We ran r²SCAN+rVV10 on YPt3(100) (Pm-3m) grown on Co2FeGa(100) (Fm-3m), lattice match 2 and found that its ideal work of separation is 5.36 J/m2, its minimum distance across the interface d_min is 2.59 Å and its contact potential across the interface is 1.09 eV.

When NiSb2(010) (Pnnm) grown on PtIn2(110) (Fm-3m) is calculated with r²SCAN+rVV10, the ideal work of separation is 1.35 J/m2, the minimum distance across the interface d_min is 2.64 Å and the contact potential across the interface is 0.414 eV.

When TaB(010) (Cmcm) grown on PbTiO3(100) (P4mm) is calculated with r²SCAN+rVV10 (remark: this method failed a lab check: work of separation), the ideal work of separation is 3.33 J/m2.

When TiTe2(0001) (P-3m1) grown on MgAu(110) (Pm-3m) is calculated with r²SCAN+rVV10, the ideal work of separation is 0.811 J/m2, the minimum distance across the interface d_min is 2.85 Å and the contact potential across the interface is 0.755 eV.